{"compound": "cubic SrSnO₃", "space_group": "#221", "method": "r2SCAN meta-GGA", "Fröhlich α (electrons)": 1.91, "binding energy of the electron polaron [meV]": 98, "polaronic electron mass [m_e]": 0.33, "hole–LO-phonon Fröhlich coupling αh": 5.03, "hole polaron binding energy [meV]": 272, "effective mass of the hole polaron [m_e]": 7.9}
{"compound": "ε-InSe", "space_group": "P-6m2", "method": "r²SCAN+rVV10 and r²SCAN", "Fröhlich α (electrons)": 0.276, "binding energy of the electron polaron [meV]": 7.0, "polaronic electron mass [m_e]": 0.12, "hole–LO-phonon Fröhlich coupling αh": 0.574, "hole polaron binding energy [meV]": 15, "average LO phonon energy [meV]": 25}
{"compound": "monoclinic LiPrO₂", "space_group": "#14", "method": "r2SCAN meta-GGA", "Fröhlich α (electrons)": 3.39, "binding energy of the electron polaron [meV]": 242, "hole–LO-phonon Fröhlich coupling αh": 3.73, "hole polaron binding energy [meV]": 268, "average LO phonon energy [meV]": 68}
{"compound": "hexagonal Mg₂ZnBN₃", "space_group": "#194", "method": "r2SCAN meta-GGA", "Fröhlich α (electrons)": 0.792, "binding energy of the electron polaron [meV]": 57, "polaronic electron mass [m_e]": 0.29}
{"compound": "monoclinic BaMoO₃(SeO₃)", "space_group": "#14", "method": "r2SCAN meta-GGA", "Fröhlich α (electrons)": 6.56, "hole–LO-phonon Fröhlich coupling αh": 8.87, "average LO phonon energy [meV]": 42}
{"compound": "triclinic Ga₇AlO₁₂", "space_group": "#2", "method": "r2SCAN meta-GGA", "Fröhlich α (electrons)": 1.30, "binding energy of the electron polaron [meV]": 100, "polaronic electron mass [m_e]": 0.36, "hole–LO-phonon Fröhlich coupling αh": 5.15, "hole polaron binding energy [meV]": 420, "average LO phonon energy [meV]": 75}
{"compound": "orthorhombic Li₂O", "space_group": "#62", "method": "r2SCAN meta-GGA", "Fröhlich α (electrons)": 3.23, "binding energy of the electron polaron [meV]": 272, "polaronic electron mass [m_e]": 1.6, "average LO phonon energy [meV]": 81}
{"compound": "trigonal BaSr₂As₂", "space_group": "#164", "method": "r²SCAN+rVV10 and r²SCAN", "Fröhlich α (electrons)": 1.85, "binding energy of the electron polaron [meV]": 37, "polaronic electron mass [m_e]": 0.98, "average LO phonon energy [meV]": 20}
{"compound": "rhombohedral La₂MgGeO₆", "space_group": "#148", "method": "r2SCAN meta-GGA", "Fröhlich α (electrons)": 3.89, "binding energy of the electron polaron [meV]": 262, "polaronic electron mass [m_e]": 4.8, "average LO phonon energy [meV]": 64}
{"compound": "orthorhombic Li₂CdSiO₄", "space_group": "#31", "method": "r2SCAN meta-GGA", "Fröhlich α (electrons)": 1.77, "binding energy of the electron polaron [meV]": 126, "polaronic electron mass [m_e]": 0.60, "hole–LO-phonon Fröhlich coupling αh": 4.59, "hole polaron binding energy [meV]": 342, "average LO phonon energy [meV]": 70}
{"compound": "monoclinic V₂O₃(SeO₄)₂", "space_group": "#15", "method": "r2SCAN meta-GGA", "Fröhlich α (electrons)": 3.85, "binding energy of the electron polaron [meV]": 290, "hole–LO-phonon Fröhlich coupling αh": 5.96, "average LO phonon energy [meV]": 72}
{"compound": "Bi2GeO5", "space_group": "Cm", "method": "r2SCAN meta-GGA", "Fröhlich α (electrons)": 2.14, "binding energy of the electron polaron [meV]": 109, "polaronic electron mass [m_e]": 0.83, "hole–LO-phonon Fröhlich coupling αh": 4.95, "hole polaron binding energy [meV]": 261, "average LO phonon energy [meV]": 49}
{"compound": "La2AgInS5", "space_group": "Cmc21", "method": "r2SCAN meta-GGA", "Fröhlich α (electrons)": 1.25, "binding energy of the electron polaron [meV]": 38, "polaronic electron mass [m_e]": 0.53, "hole–LO-phonon Fröhlich coupling αh": 1.94, "hole polaron binding energy [meV]": 60, "effective mass of the hole polaron [m_e]": 1.4}
{"compound": "PbAl2Si2O8", "space_group": "C2/c", "method": "r2SCAN meta-GGA", "Fröhlich α (electrons)": 4.77, "binding energy of the electron polaron [meV]": 226, "polaronic electron mass [m_e]": 3.8, "hole–LO-phonon Fröhlich coupling αh": 17.4, "average LO phonon energy [meV]": 44}
{"compound": "orthorhombic Rb₄Mg₃H₁₀", "space_group": "#64", "method": "r2SCAN meta-GGA", "Fröhlich α (electrons)": 2.27, "binding energy of the electron polaron [meV]": 189, "polaronic electron mass [m_e]": 0.88, "hole–LO-phonon Fröhlich coupling αh": 4.40, "hole polaron binding energy [meV]": 381, "average LO phonon energy [meV]": 80}
{"compound": "monoclinic Sb₂S₃", "space_group": "#14", "method": "r²SCAN+rVV10 and r²SCAN", "Fröhlich α (electrons)": 1.04, "binding energy of the electron polaron [meV]": 32, "polaronic electron mass [m_e]": 0.90, "hole–LO-phonon Fröhlich coupling αh": 1.14, "hole polaron binding energy [meV]": 35, "effective mass of the hole polaron [m_e]": 1.1}